Simulation summary

- YBO2Se (Cmc21): GGA-PBE net moment 0.00 μB per atom
- PbZnTe<sub>2</sub> (R-3m, No. 166): r2SCAN+rVV10 (remark: doubtful: it includes the strain energy of another functional's geometry) energy of formation -0.33 eV per atom
- In2AlPAs2 (I-4m2): PET-OMAD-S (machine-learned potential) bulk modulus 62 GPa
- Cs<sub>2</sub>KOI (Cmcm, No. 63): a learned potential, harmonic, on a structure that the potential relaxed and DFT didn't lowest optical phonon at Γ (negative if imaginary) by a learned potential 24 cm⁻¹, highest phonon at Γ without the LO shift by a learned potential 355 cm⁻¹, lowest phonon among the waves that double the cell (negative if imaginary) by a learned potential -15 cm⁻¹, most imaginary phonon (negative, or 0 if there is none) by a learned potential -15 cm⁻¹, top of the phonon spectrum by a learned potential 355 cm⁻¹
- gamma-molybdenum monocarbide, under an applied pressure of 10 GPa: GGA-PBEsol bulk modulus 415 GPa
- Gd<sub>2</sub>HfOs<sub>6</sub> (R-3m, No. 166): r²SCAN shear modulus 66 GPa, Young's modulus 181 GPa
- half-Heusler TiNiGe (F-43m): GGA-PBEsol density 6.807 g/cm³, mean distance to the nearest neighbour 2.421 Å, lattice constant a 5.592 Å, mean distance from the Ge site to its 4 nearest neighbours 2.421 Å [experimental value: TiNiGe (NiTiSi type, Pnma): density = 7.11 g/cm³ (293 K, X-ray density, X-ray diffraction)]
- TiHfCN (P4/mmm): PET-OMat-S (machine-learned potential) lowest optical phonon at the zone centre (negative if imaginary) 222.1 cm⁻¹
- TmScPt (I4/mmm, No. 139): r²SCAN energy of formation -0.99 eV per atom
- Mg4(CN2)3(N3)2 (R-3m): r²SCAN density 2.24 g/cm³, energy above competing phases 122 meV/atom, cohesive energy 5.03 eV/atom
- Ag5O(SO4)2 (I4mm): r²SCAN net moment 0.06 μB per atom
- Ca<sub>4</sub>Hg<sub>3</sub>Fe<sub>2</sub>O<sub>10</sub> (R-3m, No. 166): GGA-PBEsol energy of formation -1.79 eV per atom